Q: What does DFT (r2SCAN) give for orthorhombic FeIr$_{2}$ (No. 71)?
A: The unit cell volume is 81.30 Å³ and the number of formula units Z is 2.

Task: estimate the DFT (r2SCAN) result for tetragonal TaNi$_{4}$Be (No. 129).
Answer: volume of the unit cell 130.9 Å³, number of atoms in the cell 12 and volume per atom 10.91 Å³

Task: estimate the DFT (PBE) result for orthorhombic ordered PbHf$_{0.5}$Ti$_{0.5}$O$_{3}$ (No. 38) (remark: doubtful).
Answer: unit cell volume (20 atoms) 278.3 Å³

Q: What does SevenNet-l3i5 (machine-learned potential) give for tetragonal IrPdSi (No. 129)?
A: The volume of the unit cell is 86.81 Å³, the number of formula units Z is 2 and the volume per atom is 14.47 Å³.

Task: estimate the PET-MAD-S 1.6 (machine-learned potential) result for alpha-LiFeO2-type LiInO$_{2}$.
Answer: cell volume V (Z = 4) 174.4 Å³

Q: What does DFT (r2SCAN) give for hexagonal NaYGa$_{4}$ (No. 187)?
A: The conventional cell volume is 118.1 Å³ and the number of formula units Z is 1.

Q: What does PET-OMat-S (machine-learned potential) give for orthorhombic ordered CsPbCl$_{2.5}$Br$_{0.5}$ (No. 65)?
A: The unit cell volume (20 atoms) is 774.3 Å³.

Task: estimate the PET-MAD-S 1.6 (machine-learned potential) result for orthorhombic Ag$_{2}$CuSn (No. 25).
Answer: volume of the conventional unit cell (8 atoms) 138.3 Å³

Q: What does DFT (r2SCAN) give for cubic Cr$_{3}$InN (No. 221)?
A: The unit cell volume is 59.13 Å³ and the number of formula units Z is 1.

Q: What does DFT (r2SCAN) give for cubic TiPdZn$_{2}$ (No. 225)?
A: The cell volume is 230.0 Å³ and the number of atoms in the cell is 16.

Q: What does GFN1-xTB (tight binding) give for orthorhombic Ti$_{2}$WMoS$_{8}$ (No. 25) (remark: doubtful: it relaxed to a cell whose proportions differ from the given one's by over 8%)?
A: The volume of the unit cell is 206.3 Å³ and the number of formula units Z is 1.

Q: What does PET-OMAD-S (machine-learned potential) give for tetragonal Hf$_{4}$RuZn$_{3}$ (No. 123)?
A: The volume of the unit cell is 137.7 Å³ and the number of formula units Z is 1.

Q: What does DFT (r2SCAN) give for trigonal Sn$_{2}$GeSi (No. 156)?
A: The unit cell volume is 223.9 Å³, the number of formula units Z is 2 and the volume per atom is 27.99 Å³.

Q: What does r²SCAN+rVV10 give for Ti3SnH (Pm-3m)?
A: The cell volume (5 atoms) is 71.70 Å³.

Q: What does rVV10 give for GePb3C3Sn (P3m1)?
A: The unit-cell volume (8 atoms) is 177.5 Å³.

Task: estimate the EAM (force field) result for cubic Pt$_{7}$Ni (No. 225).
Answer: conventional cell volume (32 atoms) 463.0 Å³ and volume per atom 14.47 Å³